With r2SCAN, we obtain for orthorhombic Br1 F1 Ge1 (Pnma, no. 62) a cell volume V of 295.1 Å³ and a number of formula units Z of 4.
Calculations on orthorhombic F11 Pb3 Ta1 (Fmmm, no. 69) with r2SCAN+rVV10 yield a unit cell volume (120 atoms) of 1726 Å³.
Calculations on monoclinic Nb6 Ti2 Zr1 (C2/m, no. 12) with HISS yield a unit cell volume of 329.2 Å³ and a number of formula units Z of 2.
Calculations on tetragonal Co1 Fe5 Mn4 (P4mm, no. 99) with r2SCAN yield a unit cell volume of 125.7 Å³ and a number of formula units Z of 1.
Calculations on tetragonal Ni4 Ta1 (I4/m, no. 87) with MACE-MPA-0 (machine-learned potential) yield a cell volume V of 121.4 Å³ and a number of formula units Z of 2.
With WC, we obtain for gamma-CuI a conventional cell volume of 213.5 Å³, a number of formula units Z of 4 and a volume per atom of 26.69 Å³.
Calculations on tetragonal Nb5 Ta2 Ti1 (I4/mmm, no. 139) with r2SCAN yield a unit-cell volume of 286.1 Å³, a number of formula units Z of 2 and a volume per atom of 17.88 Å³.
Calculations on trigonal Cl9 Cs3 W2 (P-3m1, no. 164) with r2SCAN+U+rVV10 yield a conventional cell volume (Z = 1) of 399.8 Å³.
With r2SCAN, we obtain for CuAl2-type Ta<sub>2</sub>Ni a unit cell volume (Z = 4) of 185.4 Å³.
Calculations on cubic Bi1 Li1 Pd2 (Fm-3m, no. 225) with PBEsol yield a unit cell volume (16 atoms) of 268.3 Å³ and a volume per atom of 16.77 Å³.
Calculations on tetragonal Hf1 O6 Pb2 Ti1 (P4/mmm, no. 123) with MACE-MPA-0 (machine-learned potential) yield a cell volume V (10 atoms) of 135.1 Å³.
Calculations on Zn5S2SeTe2 (Cm) with PET-OMAD-S (machine-learned potential) yield a unit-cell volume (20 atoms) of 461.7 Å³.
Calculations on monoclinic Ca2 Cr1 Nb1 O6 (P2<sub>1</sub>/c, no. 14) with r2SCAN yield a conventional cell volume (Z = 2) of 229.0 Å³.
Calculations on cubic Al4 Ni3 Rh1 (Im-3m, no. 229) with PBE yield a conventional cell volume of 201.1 Å³ and a number of formula units Z of 2.
With r2SCAN, we obtain for orthorhombic Bi3 Ga5 P1 Sb1 (Imm2, no. 44) a conventional cell volume (20 atoms) of 575.1 Å³ and a volume per atom of 28.76 Å³.
Calculations on hexagonal As1 C2 In1 V4 (P-6m2, no. 187) with r2SCAN-L yield a volume of the unit cell (Z = 1) of 101.3 Å³.
Calculations on ZnInGaO4 (R3m) with r2SCAN+rVV10 yield a unit cell volume (hexagonal axes) of 242.6 Å³, a number of formula units Z of 3 and a volume per atom of 11.55 Å³.
Calculations on orthorhombic Cu2 Ni4 O12 Te3 (P2<sub>1</sub>2<sub>1</sub>2, no. 18) with r2SCAN+U yield a unit cell volume of 534.2 Å³ and a number of atoms in the cell of 42.
Calculations on tetragonal Cs2 F4 Zn1 (I4/mmm, no. 139) with r2SCAN+D4+SOC yield a volume of the unit cell (14 atoms) of 261.6 Å³.
Calculations on monoclinic Bi3 In1 Se6 (P2<sub>1</sub>/m, no. 11) with r2SCAN+rVV10 yield a unit cell volume of 569.0 Å³, a number of atoms in the cell of 20 and a volume per atom of 28.45 Å³.
With r2SCAN, we obtain for tetragonal Ta4 Ti1 W5 (P4/mmm, no. 123) a unit cell volume (10 atoms) of 166.1 Å³.
With r2SCAN, we obtain for La7Os4C9 (C2/m) a cell volume of 732.0 Å³ and a number of atoms in the cell of 40.
Calculations on orthorhombic O6 Pb1 Sr1 V2 (Amm2, no. 38) with PBE+U yield a unit-cell volume (Z = 2) of 279.8 Å³ and a volume per atom of 13.99 Å³.
With r2SCAN, we obtain for orthorhombic Br2 O11 Te6 (Cmcm, no. 63) a unit-cell volume of 1308 Å³ and a number of formula units Z of 4.